lithium palladium lead oxide (Li2PdPbO4) (I-4m2, tetragonal) / SevenNet-0 (machine-learned potential) / volume of the conventional unit cell (16 atoms) 183.1 Å³ / volume per atom 11.44 Å³
molybdenum tantalum oxide (MoTaO4) (P2/m, monoclinic) / r2SCAN+D3(BJ) / unit-cell volume 77.30 Å³ / number of atoms in the cell 6
nickel niobate (Pbcn, orthorhombic) / PBE / unit-cell volume (Z = 4) 409.7 Å³
La-Ta-Ir compound LaTa2Ir2 (I4/mmm, tetragonal) / r2SCAN / conventional cell volume 212.3 Å³ / number of atoms in the cell 10 / volume per atom 21.23 Å³
sodium tantalum phosphide (Na3TaP2) (Ibam, orthorhombic) / r2SCAN+rVV10 / unit cell volume 536.9 Å³ / number of formula units Z 4
CuGeSi3 (P-3m1, trigonal) / SCAN / unit-cell volume (Z = 10) 925.0 Å³ / volume per atom 18.50 Å³
Cu2TeSe (P-6m2, hexagonal) / SevenNet-0 (machine-learned potential) / volume of the unit cell 74.88 Å³ / number of formula units Z 1
strontium oxide (Sr4O3) (P4/nmm, tetragonal) / r2SCAN / unit cell volume 906.8 Å³ / number of formula units Z 6